First-principles data

Si20H46N2O2Zn2 (P-1) by rVV10 => cell volume V 966.1 Å³, number of atoms in the cell 72, volume per atom 13.42 Å³
Ga2In8GdRbTe12 (C2, No. 5) by r²SCAN+rVV10 => cell volume V (Z = 2) 1574 Å³
CuPt-ordered In2PAs by PET-OMAD-S (machine-learned potential) => cell volume V (hexagonal axes, 12 atoms) 321.4 Å³, volume per atom 26.78 Å³
RbClF2 (R-3m, No. 166) by PBEsol+D3 => cell volume V (hexagonal axes, 12 atoms) 226.6 Å³